DFT results

1. RaAuAmSe3 in Cmcm: r2SCAN+rVV10 magnetic moment 6.0 μB/formula unit